DFT results

DFT-r2SCAN run on Y2Ni4Ga3 (space group Cmce) finished: cell volume V (Z = 4) = 555.8 Å³
DFT-r2SCAN run on SrCaMgIrO6 (space group P1) finished: unit cell volume (Z = 1) = 119.0 Å³, volume per atom = 11.90 Å³
DFT-r2SCAN run on In3AlN4 (space group P3m1) finished: unit cell volume = 114.2 Å³, number of atoms in the cell = 8
DFT-PBE run on zirconium(IV) nitride (space group P63) finished: volume of the conventional unit cell (Z = 2) = 213.2 Å³